First-principles data

Task: estimate the MACE-MPA-0 (machine-learned potential) result for Ni₄GeSi₃ [#146].
Answer: volume of the conventional unit cell (hexagonal axes) 279.7 Å³, number of formula units Z 3 and volume per atom 11.65 Å³

Task: estimate the PBEsol result for Sn₃Ge₃Se₂S₂Te₂ [#8].
Answer: volume of the conventional unit cell (24 atoms) 594.4 Å³

Q: What does r2SCAN give for TiTa₂Sb [#40]?
A: The volume of the conventional unit cell is 288.8 Å³ and the number of atoms in the cell is 16.

Task: estimate the EAM (force field) result for AgCu2 [P3112].
Answer: volume of the conventional unit cell (Z = 3) 124.5 Å³

Task: estimate the r2SCAN result for CsCdBi [#129].
Answer: volume of the conventional unit cell 236.0 Å³ and number of atoms in the cell 6

Task: estimate the vdW-DF3-opt2 result for rock-salt SnS [#225].
Answer: volume of the conventional unit cell (Z = 4) 196.2 Å³

Task: estimate the MACE-MPA-0 (machine-learned potential) result for Rb2Se3 [Cmc21] (remark: doubtful: it relaxed to a cell whose proportions differ from the given one's by over 8%).
Answer: volume of the conventional unit cell (20 atoms) 726.7 Å³

Task: estimate the PBEsol result for NaGeNO [#29].
Answer: volume of the conventional unit cell 210.7 Å³, number of formula units Z 4 and volume per atom 13.17 Å³

Task: estimate the PBE result for BaAl₂HfO₆ [#123].
Answer: volume of the conventional unit cell 106.9 Å³ and number of formula units Z 1

Q: What does HSE06+D3 give for AgAlGe₂P₄ [#82]?
A: The volume of the conventional unit cell is 318.7 Å³, the number of atoms in the cell is 16 and the volume per atom is 19.92 Å³.

Q: What does PET-OMAD-S (machine-learned potential) give for TaNb₄Ge₃ [#140]?
A: The volume of the conventional unit cell (32 atoms) is 522.7 Å³.

Q: What does SevenNet-l3i5 (machine-learned potential) give for ScIn₂AlO₆ [#146]?
A: The volume of the conventional unit cell (hexagonal axes) is 350.4 Å³, the number of formula units Z is 3 and the volume per atom is 11.68 Å³.